Simulation summary

According to HSE12s, orthorhombic InB3P2As2 (Amm2) has a wavenumber of the lowest-lying optical phonon at the Brillouin zone centre (negative if imaginary) of 60.67 cm-1.

According to HISS, a mercury-on-zinc substitution in tetragonal ZrCo2Zn (P4/mmm) (1 in every 8 substituted) has a density of states within about 0.4 eV of the Fermi energy of 0.170 states/eV per atom.